DFT results

We ran r2SCAN on Ca2Rh2Sn (space group C2/c, no. 15) and found that its compression modulus is 75 GPa. We ran r2SCAN with HSE06 band edges on a vacant vanadium site (Va_V) in half-Heusler VRuSb (space group F-43m, no. 216) and found that its zero-phonon transition energy for hole capture by the q = -3 defect is 0.60 eV, its Franck–Condon shift for hole capture at charge -3 is 0.14 eV, its average vibrational quantum for hole capture by a center of charge -3 is 18 meV, its HR factor S, lower limit (h⁺ capture, charge state -3) is 7.8, its crossing-point barrier for nonradiative multiphonon hole capture by the center in charge state -3 is 0.38 eV and its photoluminescence peak energy for radiative recombination of a valence-band hole with the defect in charge state -3 is 0.46 eV. We ran r2SCAN+U on La2ZnCoO6 (space group R-3) and found that its C15 is 15.2 GPa. We ran r2SCAN+rVV10 on TlYSe2 (space group R-3m, no. 166) and found that its bulk modulus is 45.9 GPa.